First-principles data

Boltzmann equation in the hybrid HSE06, with Lu's mass set to 88.9 predicts that LuInO3 in #148 (temperature: 300, mass of: Lu, mass: 88.9) has a proportion of lattice thermal conductivity due to interband phonon tunnelling at 300 K (Boltzmann transport, HSE06, modified mass for one element) of 2.73 %, a Γ_4ph/Γ_total of heat-carrying modes (300 K, BTE, HSE06, modified mass for one element) of 3.8 %, a 50% heat accumulation mean free path Λ_50 at 300 K from the Boltzmann transport equation (HSE06, mass substitution on one element) of 90.8 nm, a κ_L along a at 300 K (HSE06 BTE, one element's mass changed) of 12.68 W/(m K), a HSE06 phonon thermal conductivity in the b direction at 300 K from Boltzmann transport theory with one element's mass artificially altered of 12.68 W/(m K) and a lattice thermal conductivity along the c axis at 300 K (BTE, HSE06) with the atomic mass of one element altered of 12.33 W/(m K).